Computed values

CdSn2S3 [#44] by DFT-LDA (remark: doubtful) → cell volume V (12 atoms) 267.1 Å³, volume per atom 22.26 Å³
Sn2SiGe3N8 [#6] by GGA-PBEsol → cell volume V 184.9 Å³, number of formula units Z 1, volume per atom 13.21 Å³
TiTa5 [Cmmm] by r²SCAN → cell volume V 214.9 Å³, number of formula units Z 2
InGa3Al2As2N4 [#8] by SevenNet-0 (machine-learned potential) → cell volume V 368.0 Å³, number of formula units Z 2, volume per atom 15.33 Å³
Sn3Si3Ge2 [#8] by DFT-LDA → cell volume V (16 atoms) 397.1 Å³
Sc3In2AlN6 [#10] by GGA-PBEsol → cell volume V 134.5 Å³, number of atoms in the cell 12
NbAl2C2 [#166] by HSE → cell volume V (hexagonal axes, 15 atoms) 176.7 Å³
Hf2ZnN [#63] by r²SCAN → cell volume V 238.9 Å³, number of formula units Z 4, volume per atom 14.93 Å³
SnPtS4 [C2/m] by optB88-vdW → cell volume V 260.8 Å³, number of formula units Z 2
Ba3CrN3 [#176] by r²SCAN → cell volume V (14 atoms) 328.0 Å³, volume per atom 23.43 Å³
MgCl2 [#136] by GGA-PBEsol → cell volume V (Z = 2) 129.7 Å³, volume per atom 21.62 Å³
CsSn2BrCl4 [#140] by r2SCAN+rVV10 → cell volume V 1011 Å³, number of atoms in the cell 32